Calculated properties

CaMg3Pt2 [C2/m, monoclinic] by r2SCAN meta-GGA -> energy above hull 77 meV/atom, cohesive energy 3.82 eV/atom, states at Fermi level 0.36 per eV per atom, unenhanced Sommerfeld coefficient 5.10 mJ/(mol K²), density 6.75 g/cm³, formation energy with spin-orbit coupling -0.696 eV/atom
ZrCo8Zn3 [P3m1] by r2SCAN meta-GGA -> energy above hull 87 meV/atom, cohesive energy 4.02 eV/atom, states at Fermi level 0.83 per eV per atom, unenhanced Sommerfeld coefficient 23.4 mJ/(mol K²), density 8.35 g/cm³
TaIrGa [P-6m2, hexagonal] by r2SCAN meta-GGA -> energy above hull 28 meV/atom, cohesive energy 6.56 eV/atom, states at Fermi level 0.35 per eV per atom, unenhanced Sommerfeld coefficient 2.49 mJ/(mol K²), density 15.99 g/cm³, formation energy with spin-orbit coupling -0.588 eV/atom
MnCoSn4 [I4/m, tetragonal] by r2SCAN meta-GGA -> energy above hull 136 meV/atom, cohesive energy 3.43 eV/atom, states at Fermi level 0.22 per eV per atom, unenhanced Sommerfeld coefficient 3.06 mJ/(mol K²), density 8.06 g/cm³, formation energy with spin-orbit coupling 0.072 eV/atom
La6Ge2SiSe3 [C2/m] by r²SCAN+rVV10 -> energy above hull 35 meV/atom, cohesive energy 5.50 eV/atom, states at Fermi level 0.16 per eV per atom, unenhanced Sommerfeld coefficient 4.4 mJ/(mol K²), density 5.79 g/cm³
La6GeSi2 [Immm, orthorhombic] by r2SCAN meta-GGA -> energy above hull 55 meV/atom, cohesive energy 4.69 eV/atom, states at Fermi level 0.90 per eV per atom, unenhanced Sommerfeld coefficient 19.17 mJ/(mol K²), density 5.95 g/cm³
Ni4Cu2Zn [C2/m, monoclinic] by r2SCAN meta-GGA -> energy above hull 48 meV/atom, cohesive energy 4.01 eV/atom, states at Fermi level 0.72 per eV per atom, unenhanced Sommerfeld coefficient 11.90 mJ/(mol K²), density 9.19 g/cm³
Y5In3 [P6_3/mcm, hexagonal] by r2SCAN meta-GGA -> energy above hull 21 meV/atom, cohesive energy 4.01 eV/atom, states at Fermi level 1.19 per eV per atom, unenhanced Sommerfeld coefficient 22.48 mJ/(mol K²), density 5.56 g/cm³
Rb3U3TiS8 [R-3m, rhombohedral] by r²SCAN+rVV10 -> energy above hull 33 meV/atom, cohesive energy 5.06 eV/atom, states at Fermi level 0.29 per eV per atom, unenhanced Sommerfeld coefficient 10.1 mJ/(mol K²), density 4.99 g/cm³, formation energy with spin-orbit coupling -1.722 eV/atom
CaTi2S4 [P-1] by r2SCAN meta-GGA -> energy above hull 52 meV/atom, cohesive energy 5.15 eV/atom, states at Fermi level 0.20 per eV per atom, unenhanced Sommerfeld coefficient 3.36 mJ/(mol K²), density 3.08 g/cm³
Sc2Pt6Al15 [Cmcm, orthorhombic] by r2SCAN meta-GGA -> energy above hull 0.0 meV/atom, cohesive energy 5.13 eV/atom, states at Fermi level 0.30 per eV per atom, unenhanced Sommerfeld coefficient 16.3 mJ/(mol K²), density 7.24 g/cm³, formation energy with spin-orbit coupling -0.957 eV/atom
Ta3O2 [Aem2, orthorhombic] by r2SCAN meta-GGA -> energy above hull 85 meV/atom, cohesive energy 7.58 eV/atom, states at Fermi level 0.05 per eV per atom, unenhanced Sommerfeld coefficient 0.55 mJ/(mol K²), density 13.42 g/cm³, formation energy with spin-orbit coupling -1.665 eV/atom